Calculated properties

crystal & space group & functional & stiffness coefficient c46 [GPa] \\
\hline
AgRhBa4 & C2/c & r2SCAN+rVV10 & -0.2 \\